LiCaSb (Pnma, #62) by GGA-PBEsol => volume of the unit cell 286.0 Å³, number of atoms in the cell 12